First-principles data

[r²SCAN with HSE06 band edges] GaInZn3O6 (R3m, rhombohedral), H at an interstitial site: donor level (0/+1) above E_v = 2.77 eV, donor level (0/+1) below E_c = 0.03 eV
[r²SCAN+rVV10 with HSE06 band edges] In2SrSe4 (Fddd, orthorhombic), In antisite on the Se site, Wyckoff position 32h (0.02, 0.25, 0.59) (remark: further charges may be stable): transition level (+1/+3) above E_v = 0.66 eV, transition level (+1/+3) below E_c = 1.89 eV, donor level (0/+1) below E_c = 0.77 eV, acceptor level (-1/0) above E_v = 2.07 eV, acceptor level (-1/0) below E_c = 0.48 eV
[hybrid DFT (HSE06)] YWN3 (P21/m), O on N's site, site 2e at 0.07 0.25 0.65 (remark: further charges may be stable): donor level (0/+1) above E_v = 2.21 eV, donor level (0/+1) below E_c = 0.18 eV
[hybrid DFT (HSE06)] anti-CdCl2-type Cs2O (R-3m), interstitial Cu: double donor level (+1/+2) above E_v = 1.15 eV, double donor level (+1/+2) below E_c = 1.12 eV
[hybrid DFT (HSE06)] Si2Se (Cmcm, orthorhombic), N-on-Se substitution: acceptor level (-1/0) above E_v = 0.05 eV, acceptor level (-1/0) below E_c = 0.45 eV
[DD-RSH-CAM] AgP15 (P-1, triclinic), P vacancy, Wyckoff 2i, at 0.37 0.55 0.63 in direct coordinates (remark: further charges may be stable): transition level (-1/+1) above E_v = 1.13 eV, transition level (-1/+1) below E_c = 0.54 eV
[r²SCAN with HSE06 band edges] BiLuO3 (Pnma, orthorhombic), O self-interstitial (remark: further charges may be stable): transition level (-2/0) above E_v = 0.94 eV, transition level (-2/0) below E_c = 3.02 eV
[hybrid DFT (HSE06)] NbAg3Se2S2 (Cmm2, orthorhombic), W-on-Nb substitution: donor level (0/+1) above E_v = 1.04 eV, donor level (0/+1) below E_c = 1.24 eV, acceptor level (-1/0) above E_v = 2.19 eV, acceptor level (-1/0) below E_c = 0.09 eV
[DFT (r2SCAN)] m-HfO2, W-on-Hf substitution (remark: some electrons of W_Hf(-3) may be the host's own): transition level (-3/-1) above E_v = 4.78 eV
[hybrid DFT (HSE06)] antifluorite Mg2Ge, N-on-Ge substitution: donor level (0/+1) above E_v = 0.51 eV, donor level (0/+1) below E_c = 0.00 eV
[r²SCAN with HSE06 band edges] HgAg2SiSe2S2 (Fmm2, orthorhombic), Se vacancy (remark: further charges may be stable): transition level (0/+2) above E_v = 0.31 eV, transition level (0/+2) below E_c = 0.75 eV
[hybrid DFT (HSE06)] SrSiO3 (P-1), interstitial Si (remark: further charges may be stable): transition level (+2/+4) above E_v = 2.63 eV, transition level (+2/+4) below E_c = 3.56 eV, transition level (0/+2) above E_v = 4.05 eV, transition level (0/+2) below E_c = 2.14 eV, acceptor level (-1/0) above E_v = 4.58 eV, acceptor level (-1/0) below E_c = 1.61 eV
[r²SCAN with HSE06 band edges] AlHg2AgS4 (I-42m, tetragonal), Si-on-Al substitution: donor level (0/+1) above E_v = 1.56 eV, donor level (0/+1) below E_c = 0.01 eV
[hybrid DFT (HSE06)] α-TaBiO4, Bi self-interstitial: transition level (+4/+5) above E_v = 0.67 eV, transition level (+4/+5) below E_c = 3.79 eV, transition level (+3/+4) above E_v = 0.74 eV, transition level (+3/+4) below E_c = 3.71 eV, transition level (+1/+3) above E_v = 3.02 eV, transition level (+1/+3) below E_c = 1.43 eV
[PBE0] wurtzite AlN (P63mc), O on N's site next to Y on Al's site: transition level (-1/+1) above E_v = 5.39 eV
[r²SCAN with HSE06 band edges] BeGeP2 (I-42d), interstitial Ge (remark: further charges may be stable): transition level (0/+2) above E_v = 0.84 eV, transition level (0/+2) below E_c = 0.78 eV
[hybrid DFT (HSE06)] beta-Ga2O3, Be-on-Ga substitution next to a Ti-on-Ga substitution: donor level (0/+1) above E_v = 0.66 eV, donor level (0/+1) below E_c = 3.53 eV, acceptor level (-1/0) above E_v = 4.06 eV, acceptor level (-1/0) below E_c = 0.12 eV
[hybrid DFT (HSE06)] ScSbSe3 (P2_1/m, monoclinic), Sb antisite on the Se site, Wyckoff position 2e at (0.4, 0.25, 0.16): acceptor level (-1/0) above E_v = 0.03 eV, acceptor level (-1/0) below E_c = 1.10 eV
[hybrid DFT (HSE06)] Sn2CdCaSe4 (P2/m, monoclinic), Li-on-Cd substitution: acceptor level (-1/0) above E_v = 0.00 eV, acceptor level (-1/0) below E_c = 0.27 eV
[hybrid DFT (HSE06)] anatase (TiO2), Y-on-Ti substitution next to an Y-on-Ti substitution (remark: the host may rearrange around Y_Ti–Y_Ti(+2); the host may rearrange around Y_Ti–Y_Ti(+1)): double donor level (+1/+2) above E_v = 0.66 eV, double donor level (+1/+2) below E_c = 2.99 eV
[DD-RSH-CAM] MgCd2S3 (Imm2), In on Cd's site (remark: further charges may be stable): donor level (0/+1) above E_v = 3.46 eV, donor level (0/+1) below E_c = 0.05 eV
[hybrid DFT (HSE06)] SnNa2K3P3 (Cmce, orthorhombic), P self-interstitial: double donor level (+1/+2) above E_v = 0.20 eV, double donor level (+1/+2) below E_c = 1.62 eV, donor level (0/+1) above E_v = 0.66 eV, donor level (0/+1) below E_c = 1.17 eV, acceptor level (-1/0) above E_v = 1.44 eV, acceptor level (-1/0) below E_c = 0.38 eV
[r²SCAN+rVV10 with HSE06 band edges] ZnTe (P6_3mc, hexagonal), Ho-on-Zn substitution, 2b site (1/3, 2/3, 0.38) (remark: 4f levels left out): transition level (-1/+1) above E_v = 1.94 eV, transition level (-1/+1) below E_c = 0.38 eV
[r²SCAN with HSE06 band edges] MoMgBa2O6 (Fm-3m, cubic), Ba vacancy (remark: further charges may be stable): transition level (-1/+2) above E_v = 0.95 eV, transition level (-1/+2) below E_c = 2.50 eV, double acceptor level (-2/-1) above E_v = 1.01 eV, double acceptor level (-2/-1) below E_c = 2.44 eV
[r²SCAN with HSE06 band edges] Sr6ScAl(BO3)6 (R-3), Li on Sr's site (remark: further charges may be stable): acceptor level (-1/0) above E_v = 1.61 eV, acceptor level (-1/0) below E_c = 5.28 eV
[r²SCAN+rVV10 with HSE06 band edges] TmOI (P4/nmm), Se on I's site (remark: 4f levels left out): donor level (0/+1) above E_v = 0.70 eV, donor level (0/+1) below E_c = 3.57 eV, acceptor level (-1/0) above E_v = 0.95 eV, acceptor level (-1/0) below E_c = 3.32 eV
[hybrid DFT (HSE06)] SnBiSbO6 (P312, trigonal), N-on-O substitution: acceptor level (-1/0) above E_v = 1.16 eV, acceptor level (-1/0) below E_c = 2.28 eV
[hybrid DFT (HSE06)] SrAs2O6 (P-31m, trigonal), As vacancy: transition level (-4/-3) above E_v = 4.89 eV, transition level (-4/-3) below E_c = 0.71 eV, transition level (-5/-4) above E_v = 5.03 eV, transition level (-5/-4) below E_c = 0.56 eV
[r²SCAN with HSE06 band edges] CdCu2SiSeS3 (Cm, monoclinic), N-on-S substitution, Wyckoff position 2a (0.89, 0, 0.74) (remark: further charges may be stable): acceptor level (-1/0) above E_v = 0.70 eV, acceptor level (-1/0) below E_c = 1.39 eV
[hybrid DFT (HSE06)] LiSi2N3 (Cmc2_1, orthorhombic), O-on-N substitution, Wyckoff position 4a (0, 0.23, 0.57): transition level (-1/+1) above E_v = 4.80 eV, transition level (-1/+1) below E_c = 1.71 eV, double acceptor level (-2/-1) above E_v = 5.73 eV, double acceptor level (-2/-1) below E_c = 0.78 eV, triple acceptor level (-3/-2) above E_v = 5.90 eV, triple acceptor level (-3/-2) below E_c = 0.60 eV
[DFT (r2SCAN)] Si-I, Si vacancy next to Li at an interstitial site (remark: the atom fills the vacancy): donor level (0/+1) above E_v = 0.00 eV, acceptor level (-1/0) above E_v = 0.50 eV, double acceptor level (-2/-1) above E_v = 0.77 eV
[hybrid DFT (HSE06)] CsBa2Ta3O10 (P4/mmm), La on Ba's site: donor level (0/+1) above E_v = 3.38 eV, donor level (0/+1) below E_c = 0.00 eV